Calculated properties

[r2SCAN+rVV10] C30H28N2S16 (P-1): formation energy per atom = 0.07 eV atom⁻¹
[HSE] Sc2HfZr3Al6 (C2) (remark: doubtful: it includes the strain energy of another functional's geometry): formation energy per atom = -0.47 eV atom⁻¹
[DFT-LDA] rhombohedral lithium strontium arsenide (Li4SrAs2) (R-3m): formation energy per atom = -0.91 eV atom⁻¹
[r²SCAN] monoclinic scandium hafnium nitride (Sc2Hf2N3) (C2/m): formation energy per atom = -1.79 eV atom⁻¹
[MS2] tetragonal sodium aluminum germanide (NaAlGe) (P4/nmm): formation energy per atom = -0.20 eV atom⁻¹
[r²SCAN] orthorhombic F2 O1 Tc1 (Pnna): formation energy per atom = -2.06 eV atom⁻¹
[r2SCAN+rVV10] monoclinic cesium erbium plutonium sulfide (Cs3Er2PuS6) (C2/m): formation energy per atom = -2.10 eV atom⁻¹
[r²SCAN] tetragonal scandium cobalt rhodium carbide (ScCo2RhC) (P4/mmm): formation energy per atom = -0.28 eV atom⁻¹
[SevenNet-l3i5+D3(BJ) (machine-learned potential)] triclinic C16H22Br6F2N2Si (P-1): formation energy per atom = -0.35 eV atom⁻¹
[r²SCAN] tetragonal intermetallic RhIr2Ga3 (P4/mmm): formation energy per atom = -0.53 eV atom⁻¹
[r²SCAN] monoclinic C3 P1 Sc6 (P2_1/m): formation energy per atom = -0.79 eV atom⁻¹
[r2SCAN+rVV10] tetragonal calcium manganese antimonide (CaMnSb2) (P4/nmm): formation energy per atom = -0.69 eV atom⁻¹
[r2SCAN+rVV10] C13H10Cl2N2PdS (P-1): formation energy per atom = 0.00 eV atom⁻¹
[DFT-LDA] trigonal S8 Si1 Zr3 (P-3m1) (remark: doubtful: it includes the strain energy of another functional's geometry): formation energy per atom = -1.36 eV atom⁻¹
[r²SCAN] orthorhombic intermetallic LaSn5 (Immm): formation energy per atom = -0.34 eV atom⁻¹
[r²SCAN] monoclinic Li1 O12 P4 Y1 (C2/c): formation energy per atom = -2.67 eV atom⁻¹